With r2SCAN, we obtain for LuFeC (P42/mmc, No. 131) a density of 9.20 g/cm³, an energy above competing phases of 32 meV/atom and a states at Fermi level of 0.40 per eV per atom.